{"compound": "InGaTe2", "space_group": "I222", "system": "at 1 GPa", "method": "DFT (r2SCAN)", "longest Ga bond length in the first coordination shell [Å]": 3.598, "volumetric change [%]": -3.772}